Computed values

Within r2SCAN+U, Fe2 Ge1 O5 (space group #2) is found to have a net moment per magnetic atom from an unconstrained noncollinear calculation of 0.00 μ_B.